DFT results

Q: What does HSE06 give for a vacancy–nitrogen defect pair (V_O–N_O) in c-diindium trioxide (remark: the host may rearrange around N_O–v_O(+4))?
A: The total magnetization for charge state q = +4 is 1 μ_B.

Q: What does r²SCAN+rVV10 give for CsAgAl2Cl8 (space group P-3)?
A: The principal component of the electric field gradient at the cesium site is 1.43 ×10²¹ V/m², the asymmetry parameter η of the Cs EFG tensor is 0.00, the modulus of the cesium nuclear quadrupole coupling e²Qq/h is 0.119 MHz, the highest NQR transition frequency for Cs is 0.025 MHz, the principal component of the electric field gradient at the silver site is -0.58 ×10²¹ V/m² and the asymmetry parameter η of the Ag EFG tensor is 0.00.

Task: estimate the r2SCAN result for the 119Sn Mössbauer resonance in SnTaF7 (space group P21/m).
Answer: isomeric shift of Sn referred to CaSnO3 or SnO2 4.33 mm/s, tin quadrupole splitting Δ 0.89 mm/s, principal component of the electric field gradient at the tin site -10.5 ×10²¹ V/m² and asymmetry parameter η of the Sn EFG tensor 0.42

Q: What does r²SCAN+rVV10 give for Nb2F13 (space group P-1)?
A: The elastic stiffness constant C44 is 8.4 GPa, the elastic stiffness constant C55 is 7.6 GPa, the elastic stiffness constant C66 is 9.0 GPa, the elastic stiffness constant C14 is -1.2 GPa, the elastic stiffness constant C15 is 2.6 GPa and the elastic stiffness constant C16 is 1.2 GPa.